Computed values

1. Hf₄C₂TeS (space group P6̄m2): r2SCAN meta-GGA energy above hull 26 meV/atom, cohesive energy 6.94 eV/atom, states at Fermi level 0.17 per eV per atom, unenhanced Sommerfeld coefficient 3.12 mJ/(mol K²), density 11.51 g/cm³, formation energy with spin-orbit coupling -1.197 eV/atom
2. ordered Mg₀.₅Zn₂.₅Pt (space group Immm): r2SCAN meta-GGA energy above hull 99 meV/atom, cohesive energy 2.95 eV/atom, states at Fermi level 0.29 per eV per atom, unenhanced Sommerfeld coefficient 2.76 mJ/(mol K²), density 9.51 g/cm³, formation energy with spin-orbit coupling -0.380 eV/atom
3. Yb₅Ge₄ (space group Pnma): r2SCAN meta-GGA energy above hull 0.0 meV/atom, cohesive energy 3.70 eV/atom, states at Fermi level 2.23 per eV per atom, unenhanced Sommerfeld coefficient 47.25 mJ/(mol K²), density 8.90 g/cm³, formation energy with spin-orbit coupling -0.883 eV/atom
4. Cu₅ZnGa₂ (space group I4/mmm): r2SCAN meta-GGA energy above hull 35 meV/atom, cohesive energy 3.41 eV/atom, states at Fermi level 0.26 per eV per atom, unenhanced Sommerfeld coefficient 4.96 mJ/(mol K²), density 8.71 g/cm³
5. RhIrAl2 (space group Fm-3m): DFT (PBEsol) lowest optical phonon at the zone centre (negative if imaginary) 181.1 cm⁻¹, mean linear thermal expansion coefficient at 300 K 8.293 10⁻⁶/K, mean Grüneisen parameter at 300 K 2.032, heat capacity at constant pressure at 300 K 91.12 J/(mol K), entropy at 298.15 K 106.12 J/(mol K)
6. MgCd2O3 (space group P-3m1): r2SCAN meta-GGA lowest optical phonon at the zone centre (negative if imaginary) 98.10 cm⁻¹, mean linear thermal expansion coefficient at 300 K 11.54 10⁻⁶/K, thermal expansion coefficient across the c axis at 300 K 12.15 10⁻⁶/K, thermal expansion coefficient along the c axis at 300 K 10.32 10⁻⁶/K, mean Grüneisen parameter at 300 K 1.779, heat capacity at constant pressure at 300 K 129.48 J/(mol K)
7. Sm-type Y: r2SCAN meta-GGA energy above hull 4 meV/atom, cohesive energy 4.12 eV/atom, states at Fermi level 0.78 per eV per atom, unenhanced Sommerfeld coefficient 1.83 mJ/(mol K²), density 4.41 g/cm³ [observed: Y (P63/mmc): cohesive energy 423.6 kJ/mol, Sommerfeld coefficient 8.2 mJ/(mol K²), density 4.472 g/cm³ (293 K)]
8. YNi₄Ga₈ (space group I4/mmm): r2SCAN meta-GGA energy above hull 63 meV/atom, cohesive energy 3.94 eV/atom, states at Fermi level 0.32 per eV per atom, unenhanced Sommerfeld coefficient 9.9 mJ/(mol K²), density 7.94 g/cm³
9. Zr4FeAu (space group P4/mcc): r2SCAN meta-GGA energy above hull 94 meV/atom, cohesive energy 5.35 eV/atom, states at Fermi level 0.65 per eV per atom, unenhanced Sommerfeld coefficient 9.24 mJ/(mol K²), density 8.46 g/cm³, formation energy with spin-orbit coupling -0.224 eV/atom
10. ordered Mo₁.₅W₁.₅Si (space group R32), -1% biaxial strain in the (0001) plane: PBEsol+DMFT electronic heat capacity coefficient γ 4.392 mJ/(mol K²)
11. NiRh₃Zn₄ (space group P4/mmm): PBEsol+DMFT at 600 K with a fixed double counting magnetic ions' share of the states at the poorer edge of the gap by DMFT, taken as 0 if there is no gap or a wide band sets it 0.00 %, electronic heat capacity coefficient by DMFT 9.92 mJ/(mol K²)
12. CaWB3 (space group P21/m): r2SCAN meta-GGA energy above hull 0.0 meV/atom, cohesive energy 6.13 eV/atom, states at Fermi level 0.24 per eV per atom, unenhanced Sommerfeld coefficient 2.80 mJ/(mol K²), density 7.44 g/cm³, formation energy with spin-orbit coupling -0.396 eV/atom
13. HfSiOTe₃ (space group Cmmm): r²SCAN, harmonic, at constant volume harmonic heat capacity at 298 K by r2SCAN 136.8 J/(mol K)
14. Ba₂ZnO₃ (space group C2/c): r2SCAN meta-GGA density at 300 K 6.08 g/cm³, static bulk modulus 81 GPa, bulk modulus at 0 K 79 GPa, bulk modulus at 300 K 76 GPa, heat capacity at constant pressure at 300 K 135.0 J/(mol K), specific heat at 300 K 0.348 J/(g K)
15. MnFe₁₄Al (space group Cmmm): r2SCAN meta-GGA energy above hull 37 meV/atom, cohesive energy 4.52 eV/atom, states at Fermi level 0.69 per eV per atom, unenhanced Sommerfeld coefficient 26.1 mJ/(mol K²), density 7.50 g/cm³
16. BaSe₃ (space group Cmcm): DFT (PBEsol) lowest optical phonon at the zone centre (negative if imaginary) 41.88 cm⁻¹, mean linear thermal expansion coefficient at 300 K 22.02 10⁻⁶/K, mean Grüneisen parameter at 300 K 1.077, heat capacity at constant pressure at 300 K 98.56 J/(mol K), entropy at 298.15 K 182.88 J/(mol K)
17. MgScTi (space group P3m1), on the lattice of MgScZr: PBEsol+DMFT electronic heat capacity coefficient γ 8.928 mJ/(mol K²)
18. CoZn (space group Pmma): r2SCAN meta-GGA energy above hull 89 meV/atom, cohesive energy 3.07 eV/atom, states at Fermi level 0.67 per eV per atom, unenhanced Sommerfeld coefficient 3.16 mJ/(mol K²), density 8.60 g/cm³
19. CaNiSi₂ (space group P6₃/mmc): PBEsol+DMFT electronic heat capacity coefficient γ 2.844 mJ/(mol K²)
20. TiSnSSe₃ (space group Cm): PBEsol+DMFT electronic heat capacity coefficient γ 3.984 mJ/(mol K²)
21. K2ScNp3O12 (space group R-3m): r2SCAN meta-GGA energy above hull 90 meV/atom, cohesive energy 5.82 eV/atom, states at Fermi level 0.58 per eV per atom, unenhanced Sommerfeld coefficient 24.5 mJ/(mol K²), density 5.31 g/cm³, formation energy with spin-orbit coupling -2.941 eV/atom
22. Ti₃V₂Mn₃ (space group Immm): r²SCAN+DMFT at 600 K with a fixed double counting magnetic ions' share of the states at the poorer edge of the gap by DMFT, taken as 0 if there is no gap or a wide band sets it 0.00 %, electronic heat capacity coefficient by DMFT 22.32 mJ/(mol K²)
23. IrSiO4 (space group P21): PET-MAD, harmonic, at constant volume, on a structure that the potential relaxed and DFT didn't harmonic heat capacity at 298 K by a learned potential 97.8 J/(mol K)
24. CsMgF₃ (space group Pm3̄m): r2SCAN meta-GGA isochoric heat capacity (50 K) 20.5 J/(mol K), isochoric heat capacity (100 K) 58.5 J/(mol K), isochoric heat capacity (200 K) 99.0 J/(mol K), isochoric heat capacity (298 K) 111.5 J/(mol K), isochoric heat capacity (600 K) 121.5 J/(mol K), isochoric heat capacity (1000 K) 123.5 J/(mol K)
25. CaRhPd₂B (space group P4/mmm): r2SCAN meta-GGA energy above hull 78 meV/atom, cohesive energy 5.00 eV/atom, states at Fermi level 0.14 per eV per atom, unenhanced Sommerfeld coefficient 1.60 mJ/(mol K²), density 8.08 g/cm³
26. ZnTi₅N₆ (space group C2/m): r²SCAN, quasi-harmonic to first order, at constant pressure, with the electrons' part, if any heat capacity at constant pressure at 300 K by r2SCAN 234 J/(mol K)
27. Tl₂CuICl₃ (space group Immm): r²SCAN+rVV10 energy above hull 85 meV/atom, cohesive energy 2.86 eV/atom, states at Fermi level 0.19 per eV per atom, unenhanced Sommerfeld coefficient 3.15 mJ/(mol K²), density 5.76 g/cm³, formation energy with spin-orbit coupling -0.774 eV/atom
28. TiNb₂Mo₃ (space group Cmmm), +0.75% biaxial strain in the (010) plane: PBEsol+DMFT electronic heat capacity coefficient γ 17.064 mJ/(mol K²)
29. Cu₃SF (space group P2₁2₁2₁): PET-MAD, harmonic, on a structure that the potential relaxed and DFT didn't ratio of the lowest phonon gap's upper edge to its lower (1 if there is no gap) by a learned potential 1.04, zero-point energy by a learned potential 32.5 meV per atom, vibrational entropy at 298 K by a learned potential 173.0 J/(mol K)
30. non-crystalline titanium tantalum barium oxide (Ti₀.₇₄Ta₀.₁₉Ba₀.₀₇O₂.₀₂₅): r²SCAN+rVV10 (remark: a learned potential made the glass) vibrational entropy at 300 K 2.23 k_B per atom, zero-point energy 72.6 meV/atom
31. NiPt₂O₆ (space group P3̄1m): r²SCAN+U vibrational entropy (50 K) 9.0 J/(mol K), vibrational entropy (100 K) 36.9 J/(mol K), vibrational entropy (200 K) 99.9 J/(mol K), vibrational entropy (298 K) 158.4 J/(mol K), vibrational entropy (600 K) 289.8 J/(mol K), vibrational entropy (1000 K) 398.7 J/(mol K)
32. VMoCr₂ (space group F4̄3m): r2SCAN meta-GGA energy above hull 121 meV/atom, cohesive energy 4.26 eV/atom, states at Fermi level 0.91 per eV per atom, unenhanced Sommerfeld coefficient 8.60 mJ/(mol K²), density 7.68 g/cm³